DFT results

r2SCAN run on ordered Ta0.5Nb0.5B2 (Immm, orthorhombic) finished: incompressibility = 307 GPa
r²SCAN+rVV10 run on MgSr2N2 (P2_1/m, monoclinic) finished: incompressibility = 58 GPa
r²SCAN + spin-orbit coupling run on Li2SH2Se (Pmc2_1, orthorhombic) finished: SOC-corrected r2SCAN band gap = 3.47 eV
r²SCAN+rVV10 run on C18H10F8N2O2 (C2/c) finished: calculated smallest valence-to-conduction band separation at the same k-point = 4.17 eV
r2SCAN run on SnAgTeO6 (C2/c, monoclinic) finished: largest magnetic moment from the spin density integrated over an atomic sphere = 0.46 Bohr magnetons, mean spin-splitting energy over the uppermost 1 eV of the occupied bands = 0.041 eV, splitting between spin-up and spin-down bands averaged over the bottom 1 eV of empty states = 0.076 eV, stabilization energy of the best altermagnetic state over the best competing magnetic state = -4.0 meV per magnetic atom
r²SCAN+rVV10 run on Sn2CdBeP4 (I-4, tetragonal) finished: rigidity modulus = 41 GPa, Young modulus = 104 GPa
r2SCAN run on Zn2Rh3Ti (Cmmm, orthorhombic) finished: titanium electric field gradient (Vzz) = 0.46 ×10²¹ V/m², asymmetry parameter of the electric field gradient at Ti = 0.37, size of the Ti NMR quadrupolar coupling CQ = 2.78 MHz, position of the highest-frequency peak in the titanium NQR spectrum = 0.587 MHz
r2SCAN run on Sr2Bi2O2S3 (C2/m) finished: strontium phonon band centre = 124 cm-1, bismuth phonon band centre = 89 cm-1, oxygen phonon band centre = 388 cm-1, sulfur phonon band centre = 177 cm-1
r2SCAN run on Zn3Pd2Ce (P6/mmm, hexagonal) finished: real dielectric function ε1(633 nm) = -8.6, dielectric loss factor ε″ at 633 nm wavelength = 12
r²SCAN+rVV10 run on Bi27.8Ga9Pb4.1O59.2 glass (remark: a learned potential made the glass) finished: mean Born effective charge (BEC) on bismuth atoms = 3.76 e, mean Born effective charge (BEC) on gallium atoms = 2.96 e, mean Born effective charge (BEC) on oxygen atoms = -2.41 e, mean Born effective charge (BEC) on lead atoms = 2.90 e
r²SCAN with HSE06 band edges run on KMgP3O9 (P-6c2), F on O's site, site 12l at 0.07 0.41 0.12 finished: trap level Et − Ev (+/-) = 4.26 eV, trap depth Ec − Et (+/-) = 2.75 eV
r2SCAN run on Co2BiF9 (P321, trigonal), fluorine-site oxygen (O_{F}) (next to 1 Co), 1 in 27 (remark: not the ground state; doubtful: the cells may differ in a second way, such as a distortion that only some of them made, so their differences needn't come from the stated change) finished: ΔE_sub = 1.6 eV
r2SCAN run on NbVO5 (P4/nmm) finished: E_f = -2.7 eV per atom
r2SCAN run on In3RhPd5Gd3 (Imm2, orthorhombic) finished: cell volume per atom = 19 A^3/atom
r2SCAN run on Ga3AlIn2P6 (P1, triclinic) (remark: doubtful) finished: conduction-band effective mass = 0.14 mₑ
r2SCAN run on filled skutterudite Fe4SrSb12 finished: E_f = -0.1 eV per atom
r2SCAN run on AlCoTi (P-62m, hexagonal) finished: rigidity modulus = 68.1 GPa, Young modulus = 177 GPa, Poisson's ratio (μ) = 0.30, density ρ = 5.42 g/cm^3, K = 147 GPa, Ranganathan–Ostoja-Starzewski anisotropy index = 0.28
r²SCAN+rVV10 run on TaCl4 (C2/m) finished: calculated smallest valence-to-conduction band separation at the same k-point = 1.41 eV, calculated band gap with SOC = 1.36 eV
r2SCAN run on Sc12Fe6Bi (Im-3) finished: magnetisation μ0M = 0.22 T, spin polarisation at the Fermi level = -26 %
r2SCAN run on Sn3CuRu2Mg3 (P-62m, hexagonal), ruthenium-99 Mössbauer spectra finished: Ru Mössbauer isomer shift with respect to ruthenium metal = -0.68 mm/s, Ru Mössbauer quadrupole coupling constant e²qQ = 0.53 mm/s, ruthenium electric field gradient (Vzz) = 6.82 ×10²¹ V/m², asymmetry parameter of the electric field gradient at Ru = 0.00
r²SCAN+U run on Ti4Cu3LaO12 (Im-3, cubic) finished: magnetic moment at the Cu site = 0.50 Bohr magnetons, magnetic moment at the O site = 0.05 Bohr magnetons
HSE06 + spin-orbit coupling run on Bi2Pd4Zr3Sb2 (I-42m, tetragonal), mobile electrons finished: peak relaxation-time-normalized power factor at 300 K = 12 ×10¹⁰ W/(m K² s), peak relaxation-time-normalized power factor at 600 K = 37 ×10¹⁰ W/(m K² s), peak relaxation-time-normalized power factor at 900 K = 63 ×10¹⁰ W/(m K² s)
PET-OMat-S (machine-learned potential) run on Hf2Ru2C3 (C2/m, monoclinic) (remark: without LO-TO splitting) finished: ω_max(Γ) = 710 cm-1
BEEF-vdW run on GaBa (R-3m, rhombohedral) finished: lowest optical-branch frequency at the BZ center (negative for an imaginary mode) = 46.02 cm-1